Q: What does derived from r²SCAN and from AFQMC on cohesion (with the RPA's size correction) give for monoclinic zinc pyroarsenate (Zn₂As₂O₇) [#12]?
A: The cohesive energy by AFQMC per volume is 0.3451 eV/Å³.

Task: estimate the r²SCAN with HSE06 band edges result for a vacant Bi site in monoclinic Bi₂Sr₄O₉ [#14] (2b position, fractional coordinates 0.5, 0, 0) (remark: further charges may be stable).
Answer: unpaired electrons (charge +2) 1, unpaired electrons (charge 0) 1, unpaired electrons (charge -1) 0.00, unpaired electrons (charge -3) 0.00 and unpaired electrons (charge -5) 0.00

Task: estimate the r²SCAN result for trigonal Ag₅Ge₂O₆ [#162].
Answer: formation energy -0.85 eV/atom

Task: estimate the r²SCAN result for hexagonal Zn₃Pt₂La(101̄0) [#191] (Pt termination above 2 Zn).
Answer: work function 4.63 eV

Q: What does HSE06 give for tetragonal Cu₂AgI₄ [#111] (remark: doubtful: it includes the strain energy of another functional's geometry)?
A: The formation energy is -0.36 eV/atom.

Q: What does Stillinger-Weber (force field) give for rhombohedral ordered CdS₀.₈Se₀.₂ [#160] (pressure: 2 GPa)?
A: The lowest optical phonon at the zone centre (negative if imaginary) is 50.13 cm⁻¹.

Task: estimate the r²SCAN result for triclinic Mo₁₀Na₆O₃₃ [#2].
Answer: mean Bader basin volume (Na) 9.2 Å³, mean Bader basin volume (Mo) 9.3 Å³ and mean Bader basin volume (O) 15.6 Å³

Q: What does r²SCAN give for tetragonal Ru₄TaZr₅ [#123]?
A: The formation energy is -0.54 eV/atom.

Task: estimate the r²SCAN result for tetragonal RhV₂Hf₂ [#139].
Answer: log moment slope with log volume 3.66 and hydrostatic bulk modulus 139 GPa

Task: estimate the r²SCAN with spin–orbit coupling result for hole-type charge carriers in orthorhombic ZnHg₂O₃ [#36] (remark: The undoped crystal's own electrons and holes change the coefficient by 10 μV/K or more up to 10²⁰ per cm³ at 300 K, up to 10²⁰ at 600 K and up to 10²¹ at 900 K, and the second set's often at heavier doping and lower temperature too. Those values, of which some even have their sign reversed, hang on the gap, and on giving electrons and holes the same relaxation time. r2SCAN usually makes a gap too narrow. HSE06 gives these bands a gap of 0.08 eV).
Answer: Seebeck coefficient at 900 K (doping 1e+18 per cm³) -56 μV/K, Seebeck coefficient at 900 K (doping 1e+19 per cm³) -51 μV/K, Seebeck coefficient at 900 K (doping 1e+20 per cm³) 4 μV/K and Seebeck coefficient at 900 K (doping 1e+21 per cm³) 148 μV/K

Task: estimate the r²SCAN+U+rVV10 result for tetragonal MnCuK₂Br₆ [#87].
Answer: electron density of states mass 2.3 m_e, effective density of conduction states at 300 K 8.9e+19 per cm³, distance to the next conduction band of its spin 3.52 eV, distance to the conduction bottom of the other spin 2.79 eV, hole mass 0.76 m_e and hole density of states mass 0.91 m_e

Q: What does r²SCAN+rVV10 give for Rb2BaThSe4 [P2/m]?
A: The mean Bader basin volume (Rb) is 30.0 Å³, the mean Bader basin volume (Ba) is 27.8 Å³, the mean Bader basin volume (Th) is 22.9 Å³ and the mean Bader basin volume (Se) is 42.5 Å³.